K2MgUTe4 (space group P2/m, #10) was studied in r2SCAN+rVV10, where its energy above hull equals 18 meV/atom, its cohesive energy equals 3.62 eV/atom, its states at Fermi level equals 0.28 per eV per atom, its unenhanced Sommerfeld coefficient equals 5.28 mJ/(mol K²), its density equals 5.16 g/cm³ and its formation energy with spin-orbit coupling equals -1.158 eV/atom.

Within r2SCAN meta-GGA, Ta2NbWB4 (space group Amm2) is found to have an energy above hull of 0.0 meV/atom, a cohesive energy of 7.65 eV/atom, a states at Fermi level of 0.27 per eV per atom, an unenhanced Sommerfeld coefficient of 5.04 mJ/(mol K²), a density of 12.84 g/cm³ and a formation energy with spin-orbit coupling of -0.759 eV/atom.

Hf4FeCo2 (space group R-3m, #166) was studied in r2SCAN meta-GGA, where its energy above hull equals 143 meV/atom, its cohesive energy equals 5.80 eV/atom, its states at Fermi level equals 0.57 per eV per atom, its unenhanced Sommerfeld coefficient equals 9.38 mJ/(mol K²), its density equals 12.27 g/cm³ and its formation energy with spin-orbit coupling equals -0.158 eV/atom.

NbSb2 (space group I4/mcm, #140) was studied in r2SCAN meta-GGA, where its energy above hull equals 103 meV/atom, its cohesive energy equals 4.06 eV/atom, its states at Fermi level equals 0.63 per eV per atom, its unenhanced Sommerfeld coefficient equals 4.44 mJ/(mol K²), its density equals 8.38 g/cm³ and its formation energy with spin-orbit coupling equals -0.214 eV/atom. Experiment gives NbSb2 (monoclinic, C2/m) a density of 8.22 g/cm³.

Within r2SCAN meta-GGA, VFeRhPd (space group P4mm) is found to have an energy above hull of 84 meV/atom, a cohesive energy of 4.94 eV/atom, a states at Fermi level of 0.46 per eV per atom, an unenhanced Sommerfeld coefficient of 4.32 mJ/(mol K²) and a density of 9.57 g/cm³.

Within r2SCAN meta-GGA, Mg3Zn (space group Cmcm, #63) is found to have an energy above hull of 10 meV/atom, a cohesive energy of 1.70 eV/atom, a states at Fermi level of 0.34 per eV per atom, an unenhanced Sommerfeld coefficient of 3.20 mJ/(mol K²) and a density of 2.88 g/cm³. In experiments on Mg3Zn (amorphous), the density is 2.65 g/cm³ (metallic glass).

Within r2SCAN+rVV10, La2CoGaSb (space group P4/mmm, #123) is found to have an energy above hull of 148 meV/atom, a cohesive energy of 4.59 eV/atom, a states at Fermi level of 0.42 per eV per atom, an unenhanced Sommerfeld coefficient of 4.90 mJ/(mol K²), a density of 6.96 g/cm³ and a formation energy with spin-orbit coupling of -0.735 eV/atom.

Within r2SCAN meta-GGA, Ba3SrIn (space group C2/m, #12) is found to have an energy above hull of 35 meV/atom, a cohesive energy of 2.31 eV/atom, a states at Fermi level of 0.78 per eV per atom, an unenhanced Sommerfeld coefficient of 9.25 mJ/(mol K²) and a density of 3.84 g/cm³.

Within r2SCAN meta-GGA, Pd4Al3Si (space group R3, #146) is found to have an energy above hull of 3 meV/atom, a cohesive energy of 4.80 eV/atom, a states at Fermi level of 0.20 per eV per atom, an unenhanced Sommerfeld coefficient of 3.68 mJ/(mol K²) and a density of 7.81 g/cm³.

Hf2Ni3Cu4 (space group C2/m, #12) was studied in r2SCAN meta-GGA, where its energy above hull equals 0.0 meV/atom, its cohesive energy equals 5.01 eV/atom, its states at Fermi level equals 0.36 per eV per atom, its unenhanced Sommerfeld coefficient equals 7.65 mJ/(mol K²), its density equals 11.17 g/cm³ and its formation energy with spin-orbit coupling equals -0.319 eV/atom.

Within r2SCAN meta-GGA, MgHfNiCu (space group F-43m, #216) is found to have an energy above hull of 87 meV/atom, a cohesive energy of 4.37 eV/atom, a states at Fermi level of 0.63 per eV per atom, an unenhanced Sommerfeld coefficient of 5.92 mJ/(mol K²), a density of 8.90 g/cm³ and a formation energy with spin-orbit coupling of -0.222 eV/atom.

Within r2SCAN meta-GGA, Mg5Cu2Ga5 (space group C2/m) is found to have an energy above hull of 62 meV/atom, a cohesive energy of 2.68 eV/atom, a states at Fermi level of 0.30 per eV per atom, an unenhanced Sommerfeld coefficient of 8.4 mJ/(mol K²) and a density of 4.70 g/cm³.

Ca2MgNi3Ge4 (space group P-4m2, #115) was studied in r2SCAN meta-GGA, where its energy above hull equals 70 meV/atom, its cohesive energy equals 4.01 eV/atom, its states at Fermi level equals 0.47 per eV per atom, its unenhanced Sommerfeld coefficient equals 11.1 mJ/(mol K²) and its density equals 5.49 g/cm³.

Within r2SCAN meta-GGA, Y3Cu4Ge2 (space group P-62m, #189) is found to have an energy above hull of 56 meV/atom, a cohesive energy of 4.51 eV/atom, a states at Fermi level of 0.47 per eV per atom, an unenhanced Sommerfeld coefficient of 9.90 mJ/(mol K²) and a density of 6.72 g/cm³.

Within r2SCAN meta-GGA, Rh4PtZn2Ga (space group P4/mmm) is found to have an energy above hull of 107 meV/atom, a cohesive energy of 4.54 eV/atom, a states at Fermi level of 0.90 per eV per atom, an unenhanced Sommerfeld coefficient of 16.96 mJ/(mol K²), a density of 12.17 g/cm³ and a formation energy with spin-orbit coupling of -0.391 eV/atom.

Ba6PSe2I3 (space group C2/m, #12) was studied in r2SCAN+rVV10, where its energy above hull equals 0.0 meV/atom, its cohesive energy equals 4.15 eV/atom, its states at Fermi level equals 0.40 per eV per atom, its unenhanced Sommerfeld coefficient equals 11.3 mJ/(mol K²), its density equals 4.96 g/cm³ and its formation energy with spin-orbit coupling equals -1.924 eV/atom.

Ca3SiN (space group Pm-3m) was studied in r2SCAN meta-GGA, where its energy above hull equals 78 meV/atom, its cohesive energy equals 3.89 eV/atom, its states at Fermi level equals 0.58 per eV per atom, its unenhanced Sommerfeld coefficient equals 6.85 mJ/(mol K²) and its density equals 2.46 g/cm³.

Pd6Si5 (space group P21/m, #11) was studied in r2SCAN meta-GGA, where its energy above hull equals 26 meV/atom, its cohesive energy equals 4.89 eV/atom, its states at Fermi level equals 0.19 per eV per atom, its unenhanced Sommerfeld coefficient equals 5.1 mJ/(mol K²) and its density equals 7.86 g/cm³.

Sr2RhPdGa4 (space group Amm2, #38) was studied in r2SCAN meta-GGA, where its energy above hull equals 50 meV/atom, its cohesive energy equals 3.72 eV/atom, its states at Fermi level equals 0.45 per eV per atom, its unenhanced Sommerfeld coefficient equals 8.40 mJ/(mol K²) and its density equals 6.40 g/cm³.

Within r2SCAN meta-GGA, Y4Nb2Zn3C3 (space group C2/c) is found to have an energy above hull of 65 meV/atom, a cohesive energy of 5.17 eV/atom, a states at Fermi level of 0.50 per eV per atom, an unenhanced Sommerfeld coefficient of 14.0 mJ/(mol K²) and a density of 5.87 g/cm³.

Within r2SCAN meta-GGA, SrBe13 (space group Fm-3c) is found to have an energy above hull of 0.0 meV/atom, a cohesive energy of 3.71 eV/atom, a states at Fermi level of 0.10 per eV per atom, an unenhanced Sommerfeld coefficient of 3.5 mJ/(mol K²) and a density of 2.41 g/cm³. In the lab, it shows a density of 2.378 g/cm³ (X-ray density).

VRu2Rh (space group P4/mmm, #123) was studied in r2SCAN meta-GGA, where its energy above hull equals 63 meV/atom, its cohesive energy equals 5.88 eV/atom, its states at Fermi level equals 0.93 per eV per atom, its unenhanced Sommerfeld coefficient equals 8.76 mJ/(mol K²) and its density equals 11 g/cm³.

Within r2SCAN meta-GGA, Y6NiPd2 (space group P21/c, #14) is found to have an energy above hull of 50 meV/atom, a cohesive energy of 4.63 eV/atom, a states at Fermi level of 0.89 per eV per atom, an unenhanced Sommerfeld coefficient of 18.99 mJ/(mol K²) and a density of 5.62 g/cm³.

Fe12Ge3As2 (space group R32, #155) was studied in r2SCAN meta-GGA, where its energy above hull equals 86 meV/atom, its cohesive energy equals 4.31 eV/atom, its states at Fermi level equals 0.61 per eV per atom, its unenhanced Sommerfeld coefficient equals 24.3 mJ/(mol K²) and its density equals 7.80 g/cm³.

Within r2SCAN meta-GGA, TiFePt2 (space group I4/mmm, #139) is found to have an energy above hull of 0.0 meV/atom, a cohesive energy of 5.95 eV/atom, a states at Fermi level of 0.53 per eV per atom, an unenhanced Sommerfeld coefficient of 4.96 mJ/(mol K²), a density of 14.19 g/cm³ and a formation energy with spin-orbit coupling of -0.763 eV/atom.

Within r2SCAN meta-GGA, VNi4Pt (space group F-43m) is found to have an energy above hull of 83 meV/atom, a cohesive energy of 5.00 eV/atom, a states at Fermi level of 0.57 per eV per atom, an unenhanced Sommerfeld coefficient of 8.10 mJ/(mol K²), a density of 11.44 g/cm³ and a formation energy with spin-orbit coupling of -0.168 eV/atom.

Within r2SCAN meta-GGA, Zr2Ti2BiSb (space group I4mm, #107) is found to have an energy above hull of 5 meV/atom, a cohesive energy of 4.81 eV/atom, a states at Fermi level of 0.45 per eV per atom, an unenhanced Sommerfeld coefficient of 6.36 mJ/(mol K²), a density of 7.92 g/cm³ and a formation energy with spin-orbit coupling of -0.529 eV/atom.

ScZr2N2 (space group Immm, #71) was studied in r2SCAN meta-GGA, where its energy above hull equals 107 meV/atom, its cohesive energy equals 6.60 eV/atom, its states at Fermi level equals 0.57 per eV per atom, its unenhanced Sommerfeld coefficient equals 6.75 mJ/(mol K²) and its density equals 5.84 g/cm³.

CaV4O8 (space group Cm) was studied in r2SCAN meta-GGA, where its energy above hull equals 83 meV/atom, its cohesive energy equals 6.08 eV/atom, its states at Fermi level equals 0.09 per eV per atom, its unenhanced Sommerfeld coefficient equals 2.7 mJ/(mol K²) and its density equals 4.46 g/cm³.

Within r2SCAN meta-GGA, Mn5Ga3Ge2 (space group Cmcm, #63) is found to have an energy above hull of 86 meV/atom, a cohesive energy of 3.36 eV/atom, a states at Fermi level of 0.63 per eV per atom, an unenhanced Sommerfeld coefficient of 14.8 mJ/(mol K²) and a density of 6.84 g/cm³.

Within r2SCAN meta-GGA, Eu3ThAl8 (space group R3m, #160) is found to have an energy above hull of 3 meV/atom, a cohesive energy of 3.89 eV/atom, a states at Fermi level of 0.52 per eV per atom, an unenhanced Sommerfeld coefficient of 14.9 mJ/(mol K²), a density of 5.81 g/cm³ and a formation energy with spin-orbit coupling of -0.461 eV/atom.

Within r2SCAN meta-GGA, Ta4NiP (space group P4/mcc, #124) is found to have an energy above hull of 129 meV/atom, a cohesive energy of 7.15 eV/atom, a states at Fermi level of 0.65 per eV per atom, an unenhanced Sommerfeld coefficient of 9.18 mJ/(mol K²), a density of 14.6 g/cm³ and a formation energy with spin-orbit coupling of -0.512 eV/atom.